Computed values

Calculations on RaZn2O3 (Immm, no. 71) with mBJ yield a computed excess of the least direct gap over the band gap in mBJ of 0.48 eV.